Crystal; Space group; Theory; V/N [Å³ per atom]
C₁₆H₁₇ClN₄OS; P1̄; r²SCAN+rVV10; 10